Computed values

compound & symmetry & theory & theoretical absorption onset relative to the band gap [eV] & birefringence Δn at 589 nm & refractive index n (λ = 589 nm) \\
\hline
triclinic Ru2Ca3O9 & P-1, No. 2 & an independent-particle absorption spectrum (r²SCAN, shifted to HSE06's gap) & 0.11 & 0.617 & 2.71 \\